First-principles data

According to DFT (r2SCAN), Ce₂CdO₂Se₂ [P4₂/nmc, #137] has a conventional cell volume of 302.5 Å³ and a number of atoms in the cell of 14.

According to r2SCAN+rVV10, Zn4SnO5 [Pm] has a conventional cell volume (Z = 6) of 747.0 Å³.

According to DFT (PBE), GaTiTaO₆ [P4₂nm, #102] has a conventional cell volume (Z = 2) of 198.8 Å³ and a volume per atom of 11.04 Å³.

According to MACE-MPA-0 (machine-learned potential), LaPtN [P4₂/mmc, #131] has a conventional cell volume (6 atoms) of 111.0 Å³.

According to DFT (PBE), Al₃PAs₂ [P3m1, #156] has a conventional cell volume (Z = 1) of 136.0 Å³.

At the DFT (PBE) level, FeNiSi₄ [R-3m, #166] shows a conventional cell volume (hexagonal axes, 18 atoms) of 237.0 Å³ and a volume per atom of 13.17 Å³.

According to vdW-DF3-opt2, Ba₄CaO₅ [I4/m, #87] has a conventional cell volume of 395.3 Å³ and a number of atoms in the cell of 20.

According to DFT (PBEsol), Hf₂Nb₂CN₃ [Cmmm, #65] has a conventional cell volume (16 atoms) of 178.6 Å³.

At the vdW-DF-C09 level, hafnium(IV) sulfide (HfS₂) [P6₃/mmc, #194] shows a conventional cell volume (6 atoms) of 126.7 Å³.

At the N12 level, Mg₄GeTeSe₄ [I4/m, #87] shows a conventional cell volume of 427.3 Å³ and a number of atoms in the cell of 20.

According to DFT (r2SCAN), K2AgSbCl6 [Fm-3m] has a conventional cell volume of 1187 Å³ and a number of formula units Z of 4.

At the DFT (r2SCAN) level, GaB₄N₅ [I-4m2, #119] shows a conventional cell volume (20 atoms) of 136.4 Å³.

At the DFT (r2SCAN) level, PtCu2Al6 [Immm] shows a conventional cell volume (Z = 2) of 292.5 Å³.

At the DFT (r2SCAN) level, CoMnN2 [I-42d] shows a conventional cell volume (16 atoms) of 164.0 Å³.

At the PET-OMat-S (machine-learned potential) level, dicesium telluride (Cs₂Te) [Fm-3m, #225] shows a conventional cell volume of 732.1 Å³, a number of atoms in the cell of 12 and a volume per atom of 61.01 Å³.

According to PET-OMat-S (machine-learned potential), silver bismuth ditelluride (AgBiTe₂) [R-3m, #166] has a conventional cell volume (hexagonal axes) of 358.8 Å³ and a number of formula units Z of 3.

According to DFT (PBEsol), VMoB₄ [P-6m2, #187] has a conventional cell volume (12 atoms) of 103.5 Å³ and a volume per atom of 8.624 Å³.

At the DFT (r2SCAN) level, CuIn₂S₄ [Fd-3m, #227] shows a conventional cell volume of 1164 Å³ and a number of atoms in the cell of 56.

At the HISS level, Ta₂Mo₅ [I4/mmm, #139] shows a conventional cell volume of 224.2 Å³ and a number of atoms in the cell of 14.

According to DFT (PBE), Ni₄SiGe₃ [R3, #146] has a conventional cell volume (hexagonal axes) of 308.3 Å³, a number of formula units Z of 3 and a volume per atom of 12.84 Å³.

At the DFT (r2SCAN) level, Ba₃PdPt₅ [P-3m1, #164] shows a conventional cell volume of 383.2 Å³ and a number of formula units Z of 2.

According to r2SCAN+U+rVV10, Rb₂AgCuBr₄Cl₂ [I4/mmm, #139] has a conventional cell volume of 548.4 Å³ and a number of atoms in the cell of 20.

According to DFT (r2SCAN), CrNi₄Rh [P-1, #2] has a conventional cell volume (12 atoms) of 139.0 Å³ and a volume per atom of 11.58 Å³.

At the SevenNet-l3i5 (machine-learned potential) level, ZrWO₅ [I4mm, #107] shows a conventional cell volume of 285.5 Å³ and a number of atoms in the cell of 14.

According to DFT (r2SCAN), CaMoB₄ [P6/mmm, #191] has a conventional cell volume (6 atoms) of 60.12 Å³ and a volume per atom of 10.02 Å³.

According to DFT (PBEsol), Sc₂SiSe [P4/mmm, #123] has a conventional cell volume (4 atoms) of 78.53 Å³.

According to DFT (r2SCAN), OsIrBe₂Si [P4/nmm, #129] has a conventional cell volume of 113.6 Å³ and a number of atoms in the cell of 10.

According to MS1, U2Mn [P6/mmm] (remark: doubtful) has a conventional cell volume of 48.10 Å³, a number of formula units Z of 1 and a volume per atom of 16.03 Å³.

At the PET-OMat-S (machine-learned potential) level, hexalithium uranate (Li₆UO₆) [R-3m, #166] shows a conventional cell volume (hexagonal axes, Z = 3) of 457.4 Å³.

According to DFT (PBE), ZnCd₂Mn₃Te₆ [P312, #149] (remark: not the ground state) has a conventional cell volume (Z = 1) of 313.1 Å³.

At the DFT (r2SCAN) level, Ti₆NbRu₅ [Immm, #71] shows a conventional cell volume (Z = 2) of 355.4 Å³.

At the rVV10 level, SnGeF₄ [P2₁, #4] shows a conventional cell volume of 197.5 Å³ and a number of formula units Z of 2.